DFT results

Formula, Space group, Functional, Magnetization [T]
PuLi2NaCl6, R3, r²SCAN+U, 0.25
PbPuF6, R-3m, r²SCAN+U, 0.24